Calculations on Eu2Co(SO4)2(TeO3)2 (P-1) with DFT-r2SCAN yield a total magnetic moment of 13.00 μB per formula unit.
With r²SCAN+rVV10, we obtain for PtSeS (P212121) a total magnetic moment of 0.00 μB per formula unit.
With PBE+D3(BJ), we obtain for VSSe (P3m1) a magnetic moment per formula unit of 0.73 μB.
With r²SCAN+rVV10, we obtain for LaAcO2Te (Cmcm) a total magnetic moment of 0.00 μB/formula unit.
Calculations on V2MnNiIr2Al2 (P-4m2) with DFT-r2SCAN yield a magnetic moment per formula unit of 0.17 μB.
With TM, we obtain for MnGa2BiO8 (Cmmm) (remark: another spin order may be lower) a net moment per formula unit of 2.00 μB.
With DFT-r2SCAN, we obtain for CrMn2Pd (I-4m2) a total magnetic moment of 4.30 μB/formula unit.
Calculations on CoNiFe (Imm2) with DFT-HSE06 yield a magnetic moment of 5.92 μB/formula unit.
Calculations on YNiO3 (Pnma) with DFT-PBE yield a total magnetic moment of 0.00 μB/formula unit.
With r²SCAN+U, we obtain for Fe2P2O7 (P21/c) a total spin moment of 0.00 μB/formula unit.
Calculations on La10ThCoNiSb11 (P1) with DFT-r2SCAN (remark: the magnetic order is undecided) yield a total magnetic moment of 0.98 μB/formula unit.
With DFT-r2SCAN, we obtain for CaYPt (P-62m) a M_tot per f.u. of 0.20 μ_B.
With DFT-r2SCAN, we obtain for CaPd4Ga6 (P-6m2) a magnetic moment of 0.00 μB per formula unit.
With r²SCAN+rVV10, we obtain for AlS (R-3m) a total spin moment of 0.00 μB/formula unit.
With HSE12, we obtain for CrMnP2 (Pmn21) a M_tot per f.u. of 3.01 μ_B.
With r²SCAN+rVV10, we obtain for SiPN3 (Pna21) a total magnetic moment of 0.00 μB per formula unit.
With DFT-r2SCAN, we obtain for WSeS (Pnnm) a total spin moment of 0.00 μB/formula unit.
Calculations on Cs3Y3PuS8 (R-3m) with r²SCAN+rVV10 yield a magnetic moment of 4.00 μB/formula unit.
Calculations on MnNi4 (I4/m) with PBEsol+SOC yield a magnetic moment of 5.54 μB/formula unit.
With DFT-r2SCAN, we obtain for UAu2Al2 (Cmme) (remark: not the ground state) a magnetic moment of 2.91 μB/formula unit.
Calculations on CrSe (P63/mmc) with DFT-PBEsol (remark: not the ground state) yield a total spin moment of 3.26 μB per formula unit.
With BEEF-vdW, we obtain for MnSn2 (I4/mcm) (remark: other calculations of this phase find no net moment) a total magnetic moment per formula unit of 2.58 μB.
With BLYP, we obtain for MnFeCoPd (P4mm) (remark: another spin order may be lower) a total spin moment per formula unit of 6.77 μB.
With DFT-r2SCAN, we obtain for double perovskite Ba2NiMoO6 (remark: other calculations of this phase find no net moment) a magnetic moment of 2.0 μB per formula unit.